Calculated properties

intermetallic Mn2FePd6 in Fmmm was studied in PBEsol (remark: not the ground state), where its first-shell Mn bond distance (max.) equals 2.805 angstrom.